Crystal	Space group	Case	experiment	Functional	Remark	Result
Li4Ni7O14	P-1, #2	-	-	r²SCAN+U	-	calculated least direct gap 0.93 eV
Mg2Co	Fm-3m, #225	-	-	r2SCAN meta-GGA	-	magnetic moment 0.00 μB per atom
Ti5TaFe6	Cmmm, #65	-	-	r2SCAN meta-GGA	-	mean Bader charge (Ti) 1.29 e; mean Bader charge (Ta) 0.75 e; mean Bader charge (Fe) -1.20 e
Ag2B2Se3S	C2, #5	-	-	r2SCAN meta-GGA	-	hole mass (along b) 0.76 m_e; hole mass (normal to the ab plane) 0.86 m_e; hole mass (along a) 1.2 m_e
HoH3	P-3c1	holes	-	HSE06 hybrid DFT	-	Seebeck coefficient at 600 K (doping 1e+18 per cm³) 79 μV/K; Seebeck coefficient at 600 K (doping 1e+19 per cm³) 213 μV/K; Seebeck coefficient at 600 K (doping 1e+20 per cm³) 89 μV/K
Cu6AuGa2	Immm	-	-	r2SCAN meta-GGA	-	states at the Fermi level 0.29 per eV per atom
Ca5Ge3O11	C2/m	neutral O vacancy, O-rich	-	HSE06 hybrid DFT	-	formation energy 3.43 eV
TiPd9Sn2	P4/mmm, #123	-	-	r2SCAN meta-GGA	-	colour CIELAB (L*) 85; colour CIELAB (a*) -3; colour CIELAB (b*) 6; colour CIELAB (C*) 6
YZnPO	P4/nmm, #129	-	-	HSE06 hybrid DFT	-	calculated least direct gap 2.04 eV; calculated band gap with spin-orbit coupling 2.01 eV
Cs4FeO3	P-1, #2	-	-	r²SCAN+rVV10	-	largest spin moment on one atom 3.265 μB
MnCo3	Pmmn, #59	-	-	r2SCAN meta-GGA	-	mean Bader basin volume (Mn) 10.8 Å³; mean Bader basin volume (Co) 11.9 Å³
InAl2As2Sb	Pm, #6	-	-	DFT (PBEsol)	-	volume 26.3 Å³ per atom
Y2Pt4GaGe3	P-4m2	-	-	r2SCAN meta-GGA	-	elastic constant (C11) 192 GPa; elastic constant (C12) 96.1 GPa; elastic constant (C13) 140 GPa; elastic constant (C33) 203 GPa; elastic constant (C44) 42.9 GPa; elastic constant (C66) 2.1 GPa
beta-Si3N4	-	Ti–H complex (Ti_Si–H_i)	-	HSE06 hybrid DFT	some electrons of Ti_Si–H_i(-3) may be the host's own	binding energy (positive if they attract) (Ti_Si(-2) + H_i(-1) → Ti_Si–H_i(-3)) -0.28 eV
RaCaSn	Pnma	-	-	r2SCAN meta-GGA	-	field gradient Vzz (Sn) 2.77 ×10²¹ V/m²; field gradient's asymmetry (Sn) 0.39
Sc2C	P-3m1, #164	-1% (0001) biaxial strain	-	HSE06 hybrid DFT	-	lowest optical phonon at the zone centre (negative if imaginary) 206.1 cm⁻¹
MgTa2S4	Imm2	at 12 GPa	-	SevenNet-0 (machine-learned potential)	-	volume 16.8 Å³ per atom
Pd3Pt12Ga	P4/mmm	-	-	r2SCAN meta-GGA	-	electrons per atom (filled shells, Ga 4p) 2.2; band centre from the Fermi level (filled shells, Ga 4p) -5.09 eV
Ag3SBr	Cmcm, #63	-	-	r²SCAN shifted to the HSE06 gap	-	refractive index at long wavelengths 2.47; electronic permittivity 6.12; refractive index at 589 nm 2.62; birefringence at long wavelengths 0.067; birefringence at 589 nm 0.059; onset of direct absorption at 1 per μm 1.53 eV
Na3CrH6	R-3, #148	-	-	HSE06 hybrid DFT	-	volume 11.3 Å³ per atom
PbS2	I4/mcm, #140	uniaxial strain ε = +2.4% along [100]	-	r2SCAN meta-GGA	-	calculated smallest direct gap 1.058 eV
Rb2PbTe3O12	R-3m	-	-	r2SCAN meta-GGA	-	hole mass (in the ab plane) 8.7 m_e; hole mass (along c) 3.0 m_e
LaAuGa4	P21/m, #11	-	-	r2SCAN meta-GGA	-	nearest neighbours (Au–Ga) 2.53 Å; nearest neighbours (Ga–Ga) 2.72 Å; nearest neighbours (La–Ga) 2.92 Å
PbGa2O4	Ama2, #40	-	-	r2SCAN meta-GGA	-	electron effective mass 1.20 electron masses
Ca3Al2O6	I4/mmm, #139	Li at the Ca position (Li_Ca), reduced coordinates (0, 0, 0.18), position 4e	-	DD-RSH-CAM	further charges may be stable	transition level above valence band (0/-1) 1.11 eV; transition level below conduction band (0/-1) 4.77 eV
CuMnO3F	C2/m, #12	-	-	r²SCAN+U	-	mean Bader charge (Cu) 1.42 e; mean Bader charge (Mn) 2.08 e; mean Bader charge (O) -0.94 e; mean Bader charge (F) -0.68 e
Cu3ZnF8	P1, #1	-	-	r2SCAN meta-GGA	without LO-TO splitting	highest zone-center phonon 587 cm⁻¹
weberite-type La3TaO7	-	under uniaxial strain of -3% in the [010] direction, other dimensions fixed	unstrained La3TaO7 (orthorhombic weberite, Cmcm): band gap 4.6 eV	rev-vdW-DF2	-	calculated band gap 3.40 eV
Li6Ni3Fe5CrO15	P-1	-	-	r²SCAN+U	-	calculated band gap 1.86 eV
In2AlSb3	I-4m2, #119	-	-	r²SCAN+rVV10	-	mean phonon frequency (In) 117 cm-1; mean phonon frequency (Al) 264 cm-1; mean phonon frequency (Sb) 122 cm-1
Hf2Ir2CoNiAl2	P-4m2, #115	-	-	r2SCAN meta-GGA	-	volume 14.8 Å³ per atom
HfO2	-	Zr hopping between interstitial positions, polar orthorhombic, q = +2, unpaired electrons: 2	-	RPA+ on r²SCAN's orbitals	The search reached its limit of time before it had tried every likely hop, so a lower path is likelier than usual; r2SCAN's barrier changed by +0.51 eV from the smaller supercell to the larger, so it may not be converged in the cell's size; If the spin changes on the way, to 0 unpaired electrons, the barrier in r2SCAN could be as low as 2.00 eV; If the spin changes on the way, to 0 unpaired electrons, the barrier in HSE06 could be as low as 2.05 eV; this method missed its lab check	migration barrier (within the (0 1 0) plane) 2.81 eV